DFT results

r2SCAN gives ZnRh3Y2 (space group R-3m, #166) a L* (CIELAB colour) of 81, a CIELAB red-green coordinate a* of -2, a b* value of -2 and a chroma C* of 3.
r2SCAN gives Mg4Pt5Sb4 (space group R3m) a L* (CIELAB colour) of 69, a CIELAB red-green coordinate a* of 7, a b* value of -1 and a chroma C* of 7.
r2SCAN gives InZn3Zr12 (space group P4/mmm, #123) a L* (CIELAB colour) of 81, a CIELAB red-green coordinate a* of 1, a b* value of 6 and a chroma C* of 6.
r2SCAN gives IrLuH3 (space group Cmcm, #63) a L* (CIELAB colour) of 74, a CIELAB red-green coordinate a* of -2, a b* value of 11 and a chroma C* of 11.
r2SCAN predicts that ZnIrHf (space group Cmcm, #63) has a L* (CIELAB colour) of 71, a CIELAB red-green coordinate a* of 3, a b* value of 1 and a chroma C* of 3.
r2SCAN gives InAg2Mg (space group P4/mmm, #123) a L* (CIELAB colour) of 88, a CIELAB red-green coordinate a* of 1, a b* value of -4 and a chroma C* of 4.
r2SCAN predicts that TbCuIn (space group P-62m) has a L* (CIELAB colour) of 77, a CIELAB red-green coordinate a* of -1, a b* value of 3 and a chroma C* of 4.
r2SCAN gives Cu2Ni3 (space group R-3m, #166) a L* (CIELAB colour) of 85, a CIELAB red-green coordinate a* of 1, a b* value of 4 and a chroma C* of 4.
r²SCAN+rVV10 gives Cu2SbSe3 (space group C2/m, #12) a L* (CIELAB colour) of 67, a CIELAB red-green coordinate a* of -1, a b* value of -3 and a chroma C* of 3.
r2SCAN predicts that Mg6Ir (space group Cmcm) has a L* (CIELAB colour) of 84, a CIELAB red-green coordinate a* of 2, a b* value of 0.00 and a chroma C* of 3.
r2SCAN predicts that CaPt2Sb2 (space group P21/m) has a L* (CIELAB colour) of 74, a CIELAB red-green coordinate a* of 5, a b* value of 7 and a chroma C* of 8.
r2SCAN predicts that ZrScSeS (space group R3m, #160) has a L* (CIELAB colour) of 80, a CIELAB red-green coordinate a* of -6, a b* value of 16 and a chroma C* of 17.
r2SCAN gives In2PtMg3La3 (space group P-62m, #189) a L* (CIELAB colour) of 81, a CIELAB red-green coordinate a* of -4, a b* value of 5 and a chroma C* of 6.
r2SCAN gives TiNb2Mn (space group I4/mmm) a L* (CIELAB colour) of 81, a CIELAB red-green coordinate a* of 1, a b* value of 0.00 and a chroma C* of 1.
r2SCAN predicts that Cu (space group Im-3m, #229) has a L* (CIELAB colour) of 87, a CIELAB red-green coordinate a* of 1, a b* value of 6 and a chroma C* of 6.
r2SCAN gives In3Y2Si (space group Pmm2, #25) a L* (CIELAB colour) of 81, a CIELAB red-green coordinate a* of 0.00, a b* value of 2 and a chroma C* of 2.